Pu1 Rb1 S3 Sn1 (P2₁/m) was studied in HSE06, where its calculated bandgap equals 1.68 eV.
Within r²SCAN, W5Si3-type Cr₅Si₃ is found to have a calculated bandgap of 0.00 eV. As measured, it has a band gap of 0 eV (metallic, no gap).
Al2 Cr1 In1 S6 (C2/c) was studied in r²SCAN, where its hole effective mass m_h* at 17° from [100] equals 1.4 m_e, its hole effective mass along b equals 1.7 m_e and its hole effective mass at 17 degrees from the direction perpendicular to the ab plane equals 4.8 m_e.
Within r2SCAN+rVV10, Ag1 Ba2 Cu1 N1 (P2₁/m) is found to have an unscreened plasma frequency of 2.43 eV, an RMS Fermi velocity of 4.76 ×10⁵ m/s, a resistivity–mean free path product (ρλ) of 42.4 ×10⁻¹⁶ Ω m², a ħω_p,min of 0.82 eV, a maximum plasma frequency of 3.53 eV and a ρ_0λ along the best axis of 23.7 ×10⁻¹⁶ Ω m².
Within r2SCAN+rVV10, Al4 P6 S18 (C2) is found to have an upper limit of the energy barrier to polarisation reversal of 76.7 meV per atom, an upper bound to the double-well depth of the polar distortion of 54.0 meV per atom, an intrinsic coercive field E_c (upper bound) of 99.3 MV/cm and an E_nonpolar − E_polar of 54.0 meV per atom.
Within r²SCAN, a self-localized electron in Ga1 In3 O6 (R3̄) (remark: no self-trapped carrier was found) is found to have a trapping energy E_trap of 0.00 eV.
Within r2SCAN+rVV10, Mo3 Rb1 Te3 (P6₃/m) is found to have a 5p orbital population per Te atom (occupied states) of 4.5 and an E_F-referenced center of mass of the occupied Te 5p partial DOS of -3.51 eV.
Within r²SCAN, largely disordered TlW on amorphous HfSiO4 (remark: a learned potential made the glass; this method failed its lab check) is found to have an effective work function (EWF) of 4.068 eV.
Ac1 K3 Se6 Sm2 (C2/m) was studied in r2SCAN+rVV10 (remark: 4f levels left out), where its distance to the convex hull equals 9 meV per atom, its mass density equals 4.98 g cm⁻³ and its formation energy per atom including spin-orbit coupling equals -2.047 eV/atom.
Within r²SCAN, Al1 Pt1 Zr1 (Pnma) is found to have a lightness in the CIE L*a*b* color space of 75, an a* (CIELAB colour) of 1, a b* (CIELAB color) of 5 and a CIELAB chroma C* of 5.
Within r²SCAN, rock-salt AgBr (Fm-3m) is found to have a F_vib including zero-point energy at 50 K of 11 meV per atom, a F_vib including zero-point energy at 100 K of 1 meV per atom, a F_vib including zero-point energy at 200 K of -37 meV per atom, a F_vib including zero-point energy at 298 K of -86 meV per atom, a F_vib including zero-point energy at 600 K of -282 meV per atom and a F_vib including zero-point energy at 1000 K of -603 meV per atom.
Co2 In1 Mn1 (Fm3̄m) was studied in optB88-vdW, where its θ_D^el equals 368.4 K.
Within PBEsol, Re substituting for Nb in Nb3Al2C (P4132) (1 in 12) is found to have a substitutional energy of 0.97 eV.
La3Sc2P4As (Immm) was studied in SevenNet-l3i5 (machine-learned potential), where its heat of formation equals -1.46 eV/atom.
Within PET-OMat-S (machine-learned potential), Be1 Hg4 Se5 (I4̄) is found to have an elastic stiffness constant C44 of 26.24 GPa, a ν_VRH of 0.326, a speed of sound (longitudinal, polycrystalline) of 3.114 km s⁻¹, a shear sound speed (polycrystalline) of 1.582 km s⁻¹ and a θ_D^el of 175.0 K.
Within r2SCANh, Al2Ge2O7 (C2/c) is found to have a calculated lowest direct bandgap of 5.47 eV, a mass density of 4.13 g cm⁻³ and an energy relative to competing phases of 29 meV per atom.
The (2 0 1̄) surface plane of Cr5 Se8 (C2/m) (terminated by half a plane of Cr, with 3 Se beneath) was studied in r²SCAN, where its outward displacement of the outermost Cr atoms relative to the slab centre equals -0.32 angstrom.
Within r²SCAN, Ga2 Ir1 Mg6 (P6̄2m) is found to have a reflectivity at 450 nm of 62 %, a reflectivity at 550 nm of 69 %, a reflectivity at 633 nm of 70 % and a reflectivity at 650 nm of 70 %.
VCrC (P21212) was studied in r²SCAN (remark: the magnetic order is undecided), where its maximum local moment m_max equals 0.71 μB, its saturation magnetisation μ_0M_s equals 0.00 T, its absolute spin polarisation at the Fermi level equals 0.00 % and its ferromagnetic stabilization energy relative to the lowest competing magnetic order equals -3 meV per magnetic atom.
Rh1 Si1 Ti1 (Pnma) was studied in r²SCAN, where its abs. cross section per particle volume (small sphere in water, 400–700 nm) equals 13 μm²/μm³ and its abs. cross section per particle volume (small sphere in water, 700–1350 nm) equals 3.7 μm²/μm³.
Within vdW-DF-cx, Fe1 I4 Li1 (P2/m) (collinear AFM, moments changing sign from one (001) plane to the next) is found to have an electronic DOS in a window of about ±0.4 eV centered on the Fermi energy of 0.820 states/eV per atom.
GdOs2Al2B (P4/mmm) was studied in r²SCAN, where its minimum Os–B interatomic distance equals 2.10 angstrom, its minimum Os–Al interatomic distance equals 2.54 angstrom and its minimum Gd–B interatomic distance equals 2.74 angstrom.
TlNdAg2S3 (Pnma) was studied in r²SCAN, where its 3p orbital population per S atom (occupied states) equals 4.8 and its occupied S 3p band centre relative to the VBM equals -2.49 eV.
Within r2SCAN + SOC, electron transport in C1 La2 N2 O4 Si1 (P1̄) (remark: The electrons are so heavy that they may hop rather than move in bands, which the calculation assumes) is found to have a S (900 K, doping 1e+18 cm⁻³) of -854 μV/K, a S (900 K, doping 1e+19 cm⁻³) of -656 μV/K, a S (900 K, doping 1e+20 cm⁻³) of -457 μV/K and a S (900 K, doping 1e+21 cm⁻³) of -258 μV/K.